Calculated properties

α-Sn [Fd-3m] | RPBE | cell volume V 304.2 Å³ | number of atoms in the cell 8
erbium hydride ErH3 [Fm-3m] | r2SCAN | unit-cell volume (16 atoms) 129.9 Å³ | volume per atom 8.120 Å³
thallium lead bromide Tl2PbBr6 [Fm-3m] | HSEsol | volume of the unit cell 1156 Å³ | number of atoms in the cell 36
Pu4CeCo3 intermetallic [I4/mcm] | PBEsol (remark: doubtful) | conventional cell volume 590.8 Å³ | number of atoms in the cell 32
Nb4W intermetallic [I4/m] | PBEsol | unit cell volume (Z = 2) 170.7 Å³
strontium palladium copper nitride Sr2PdCuN [P4/mmm] | r2SCAN | cell volume (5 atoms) 103.7 Å³
CoPS [P21/c] | PBEsol | volume of the unit cell 156.4 Å³ | number of formula units Z 4 | volume per atom 13.04 Å³
chalcopyrite AgInSe2 [I-42d] | r2SCAN+D3(BJ) | volume of the conventional unit cell (16 atoms) 441.7 Å³
EuNi2Pt3 intermetallic [P6/mmm] | r2SCAN | unit cell volume 100.1 Å³ | number of atoms in the cell 6
magnesium nickel oxide Mg2NiO4 [Imma] | r2SCAN | volume of the unit cell (Z = 4) 280.3 Å³
lithium lanthanum nickel oxide LiLa4NiO8 [Cmmm] | r2SCAN+U | unit-cell volume 363.2 Å³ | number of formula units Z 2
calcium gallium phosphide Ca5Ga2P6 [Pbam] | r2SCAN | cell volume (26 atoms) 569.9 Å³
MgPbZr2S6 [Pmm2] | PET-OMAD-S (machine-learned potential) | unit-cell volume (10 atoms) 271.7 Å³
Ti2TaB6 [P6/mmm] | PBE | unit-cell volume (Z = 1) 78.93 Å³ | volume per atom 8.770 Å³
TiVMoRu intermetallic [F-43m] | optB88-vdW | conventional cell volume (Z = 4) 231.2 Å³
Hg2Cd3S3Te2 [R3m] | r2SCAN | volume of the unit cell (hexagonal axes) 879.0 Å³ | number of formula units Z 3
strontium manganese antimonide SrMnSb2 [P4/nmm] | PBEsol | cell volume 210.8 Å³ | number of formula units Z 2
cobalt tin sulfide Co4SnS8 [F-43m] | r2SCAN | unit cell volume (Z = 4) 924.6 Å³ | volume per atom 17.78 Å³
W2RhPt intermetallic [Cmmm] | r2SCAN | unit cell volume (8 atoms) 119.5 Å³
Sb2Te3 [C2/m] | r2SCAN+D4 | conventional cell volume (Z = 4) 676.0 Å³
In2TeSe [R3m] | PBE+D3(BJ) | volume of the conventional unit cell (hexagonal axes, 24 atoms) 771.2 Å³ | volume per atom 32.13 Å³
K3YSc2Se2S4 [C2/m] | HSE06 | unit cell volume (24 atoms) 602.2 Å³
PbSnCO [P3m1] | LDA | conventional cell volume (4 atoms) 72.48 Å³
silver indium zirconium telluride AgInZrTe4 [C2/m] | r2SCAN+rVV10 | unit cell volume 877.5 Å³ | number of atoms in the cell 28 | volume per atom 31.34 Å³